First-principles data

I-4 Ni3P(110) on R-3m GeSb2Te4(0001) / r2SCAN+rVV10 / shortest distance across 2.52 Å / interface dipole 0.419 eV
triclinic C6H20N6O8Pt (#2) / r2SCAN+rVV10 / hole mass (at 13° from [10−1]) 2.1 m_e / hole mass (at 2° from [101]) 4.1 m_e
orthorhombic LiSrTa2O6(OH) (#40) / r2SCAN / electron density of states mass 1.3 m_e / effective density of conduction states at 300 K 3.5e+19 per cm³ / distance to the next conduction band 0.27 eV / hole mass 2.0 m_e / hole density of states mass 4.1 m_e / effective density of valence states at 300 K 2.1e+20 per cm³
rhombohedral Rb4SrBr6 (#167) / r2SCAN+SOC / r2SCAN gap with the coupling 4.84 eV